Q: What does r2SCAN+rVV10 give for triclinic C12H32Br2CuO10 (P-1)?
A: The Curie–Weiss temperature is -2.2 K.

Q: What does rVV10 give for O1-NiO2 (+1.5% shear strain between [11-20] and [0001]) (remark: doubtful: it relaxed to a cell whose proportions differ from the given one's by over 8%)?
A: The lowest zone-centre optic mode frequency (negative when imaginary) is 471.7 cm-1.

Q: What does r2SCAN+U shifted to the HSE06 gap give for tetragonal MnSnMoO6 (P42nm)?
A: The ordinary index n_o at 589 nm (E ⊥ c) is 2.95 and the index of refraction for c-polarized light (589 nm) is 3.06.

Q: What does DFT-r2SCAN give for monoclinic Ag3Au2In (C2/c)?
A: The Fermi-level DOS including spin-orbit effects is 0.31 per eV per atom.